Simulation summary

r2SCAN predicts that Na2Mg(SeO4)2·2H2O [P-1] has an electron–LO-phonon coupling constant αe of 3.13, an electron polaron stabilization energy of 176 meV, a m*_pol (electron) of 1.1 m0 and a mean LO phonon frequency ωLO of 54 meV. r2SCAN+U gives orthorhombic MnSn2TaO8 [Cmmm] a D_calc of 7.19 g/cm3 and an energy of formation including the spin-orbit interaction of -2.304 eV/atom. r2SCAN with spin–orbit coupling gives trigonal LiMn3S4F2 [P-3m1] a magneto-crystalline anisotropy energy density K_MCA of -0.35 MJ/m³, a magnetic anisotropy energy (MAE) of -0.11 meV per magnetic atom and a spin magnetisation of 0.88 T. PET-OMat-S (machine-learned potential) predicts that hexagonal TiPdGe [P-62m] (-0.5% [11-20] uniaxial strain) has a lowest zone-center optical phonon frequency (negative if imaginary) of 70.45 cm⁻¹. r2SCAN+U gives monoclinic SrFe3O(PO4)3 [P21/m] a bulk-to-shear modulus ratio of 2.09, a longitudinal sound velocity of 6.43 km/s, a vt of 3.47 km/s, an average sound velocity of 3.88 km/s, a θD of 499 K and a theoretical minimum κL of 1.4 W/m·K. vdW-DF-cx predicts that tetragonal Ru2Mo2Si3Ge [P4mm] (cell parameters taken from Co2Mo2Si3Ge) has a calculated bandgap energy of 0.00 eV. PBEsol gives monoclinic Cr6AlGa2C3 [C2/m] an average distance from Al to its 12 nearest neighbors of 2.750 Å and an average distance from Ga to its 12 nearest neighbors of 2.748 Å. r2SCAN gives monoclinic La2N2Se [C2/c] a K0 of 84 GPa. Boltzmann equation in r2SCAN predicts that AgCu2PSe4 [Pmn21] (temperature: 300) has a mean κ_lat at T = 300 K obtained by solving the phonon Boltzmann equation with r2SCAN force constants of 0.80 W/m·K, a lowest directional κL at 300 K (r2SCAN, phonon BTE) of 0.69 W/m·K, a κL,max/κL,min at 300 K (r2SCAN, BTE) of 1.28, a mean relative phonon linewidth at 300 K (BTE, r2SCAN) of 6.20 % and a fraction of the phonon thermal conductivity carried by interband tunneling at 300 K (r2SCAN BTE) of 18.03 %. r2SCAN gives rhombohedral MgSnSe2 [R-3m] (at 2 gigapascals) a calculated bandgap energy of 0.21 eV. PBEsol predicts that orthorhombic Rb2CuBr3Cl [Amm2] (remark: not the ground state) has a lowest zone-center optical phonon frequency (negative if imaginary) of 43.40 cm⁻¹. r2SCAN gives tetragonal Pd9Ga2Sn [P4/mmm] an absorptive part ε2 of the interband dielectric function averaged from 800 to 2500 nm of 28. r2SCAN+U gives CaLaCrTiO6 [Pc] an E_f of -3.33 eV/atom. r2SCAN gives hexagonal TaW4MoN6 [P-6m2] a lattice parameter along the a axis of 2.878 Å, a unit-cell parameter c of 17.30 Å, a D_calc of 14.68 g/cm3, a ⟨dNN⟩ of 2.182 Å, a minimum distance from Ta to its nearest neighbors of 2.215 Å and a longest center-to-vertex distance in the Ta coordination polyhedron of 2.215 Å. r2SCAN predicts that cubic LaAg2Zn [Fm-3m] has a plasma energy of 5.23 eV, a vF,rms of 4.51 ×10⁵ m/s and a λ × ρ0 of 9.32 ×10⁻¹⁶ Ω m². r2SCAN shifted to the HSE06 gap predicts that monoclinic CsAu2F7 [C2/c] has a long-wavelength limit of the optical refractive index n∞ of 1.63, an ion-clamped dielectric constant of 2.65, an optical constant n at 589 nm of 1.65, a long-wavelength refractive-index anisotropy of 0.182, a refractive-index anisotropy at 589 nm of 0.200 and a Vd of 34.